1. Tl$_3$Cr$_2$NpSe$_6$ (No. 12): r²SCAN+rVV10 ω$_p$ 0.67 eV, v$_F$,rms 1.61 ×10⁵ m/s, ρ·λ 200 ×10⁻¹⁶ Ω m², smallest principal plasma frequency 0.59 eV, maximum plasma frequency 0.79 eV, electrical resistivity times electron mean free path (ρ·λ) for transport along the best axis 159 ×10⁻¹⁶ Ω m²
2. Sc2SbTe (P4/mmm): DFT (r2SCAN) density of states N(E) averaged over approximately E$_F$ ± 0.2 eV 0.501 states/eV per atom, mean magnitude of the group velocity on the Fermi surface 5.341 10⁵ m/s, shear modulus (VRH average) 41.31 GPa, E$_{Hill}$ 103.4 GPa, elastic stiffness constant C$_{11}$ 119.2 GPa, elastic stiffness constant C$_{12}$ 65.53 GPa
3. La$_3$Cu$_3$Bi$_4$ (No. 220), temp. 600 K: r²SCAN+rVV10 lattice contribution to the thermal conductivity 1.3 W/m·K, isotopically pure lattice thermal conductivity 1.4 W/m·K, lattice contribution to the thermal conductivity with 100 nm grains 1.1 W/m·K, thermal diffusivity of the lattice 0.81 mm²/s, volumetric heat capacity at constant volume 1.64 MJ/(m³ K), anharmonic phonon line width in % of frequency (heat-capacity-weighted average) 2.4
4. Immm Ti3B4(001) on F-43m CdSe(110), fit 2: r²SCAN+rVV10 shortest interatomic distance across the interface 2.60 Å, interface dipole (ID) -0.572 eV
5. Ta$_2$TiWC$_3$ (No. 160): PET-OMat-S (machine-learned potential) elastic stiffness constant C$_{11}$ 438.4 GPa, elastic stiffness constant C$_{12}$ 150.3 GPa, elastic stiffness constant C$_{13}$ 187.6 GPa, elastic stiffness constant C$_{33}$ 416.9 GPa, elastic stiffness constant C$_{44}$ -11.33 GPa
6. Fe$_4$Ir (No. 87), uniaxial strain ε = +1% along [110]: DFT-PBEsol calculated energy gap 0.00 eV
7. Zr$_2$Co$_3$Al (No. 194): DFT (r2SCAN) resistivity–mean free path product along the worst axis 16.2 ×10⁻¹⁶ Ω m², transport spin polarization 15 %
8. MgBeMn$_2$Al$_4$Mo$_3$O$_{16}$ (No. 156), temperature: 300, mass of: Mo, mass: 40.0: Boltzmann equation in r²SCAN, with Mo's mass set to 40 average frequency-normalised phonon broadening at 300 K from Boltzmann transport in r2SCAN with a modified mass for one element 0.99 %, share of κ$_{lat}$ due to interband phonon tunnelling at 300 K (r2SCAN, Boltzmann equation, mass substitution on one element) 4.28 %, four-phonon scattering fraction for heat-carrying modes at 300 K from the Boltzmann transport equation with r2SCAN and an altered atomic mass for one element 4.0 %, phonon MFP at 50% κ$_L$ accumulation at 300 K from the r2SCAN BTE with the atomic mass of one element modified 91.6 nm
9. FeCoAl$_2$ (No. 51): DFT (r2SCAN) free-carrier plasma energy without interband screening 3.85 eV, lowest unscreened intraband plasma energy over electric-field directions 3.13 eV, solar absorptance at zero transmittance 47 %, fraction of daylight transmitted by a 10-nm-thick film 28 %, avg. Im ε$_{inter}$ for λ from 800 to 2500 nm 26
10. MnSnO$_3$ (No. 167): r²SCAN+U net magnetic moment μ 0.00 μB/atom
11. TbTmAg2O4 (P-3m1): DFT (r2SCAN) hole eff. mass (ab plane) 1.8 mₑ, hole effective mass along the c axis 6.6 mₑ
12. MgZnSe2 (Pmn21): DFT-PBEsol calculated energy gap 1.36 eV